Calculated properties

* ErPtIn(11-21) surface (space group P-62m), terminated by 0.5 Pt (out of PtIn) over 2 Pt: DFT (r2SCAN) workfunction 3.9 eV